Calculated properties

r2SCAN meta-GGA run on orthorhombic IrVSi (Pnma) finished: ⟨μ_spin(V)⟩ including induced moments = 2.03 Bohr magnetons